Computed values

P-3m1 SrMg2N2(10-11) on P-3m1 SrMg2As2(10-11); r²SCAN+rVV10; work of separation 0.899 J/m²; d_min (film–substrate) 2.15 Å; interfacial dipole -0.630 eV
P2₁/m MoTe₂(001)/I4/mmm TiAl₃(112); r²SCAN+rVV10; work of separation 0.89 J/m²; d_min (film–substrate) 2.75 Å; contact potential V_c 0.49 eV
Pb(111) coating on Ti-terminated Ti₂SC(0001); r²SCAN+rVV10; work of separation 2.75 J/m²; work of adhesion (capped at twice the metal surface energy) 0.93 J/m²; Young's contact angle 0 deg; equilibrium interface separation d_eq 2.41 Å
Im-3m Na(110) on P-3m1 ZrTe2(0001); r²SCAN+rVV10; work of separation 1.04 J/m²; d_min (film–substrate) 3.00 Å; contact potential V_c -2.07 eV